{"formula": "ScZr₃", "sg": "Pm3̄m", "xc": "r2SCAN", "ω_log (r2SCAN) [meV]": 12.8, "r2SCAN London penetration depth λL in the clean limit [nm]": 66, "coherence length ξ of the defect-free superconductor calculated with the r2SCAN functional [nm]": 12, "r2SCAN superconducting gap anisotropy on the Fermi surface [%]": 43, "λ⟨ω²⟩ (r2SCAN) [meV²]": 276}
{"formula": "La₂Sb₄Zn", "sg": "P4̄m2", "xc": "r2SCAN", "ω_log (r2SCAN) [meV]": 10.1, "r2SCAN London penetration depth λL in the clean limit [nm]": 52, "coherence length ξ of the defect-free superconductor calculated with the r2SCAN functional [nm]": 5764, "r2SCAN superconducting gap anisotropy on the Fermi surface [%]": 245, "λ⟨ω²⟩ (r2SCAN) [meV²]": 53}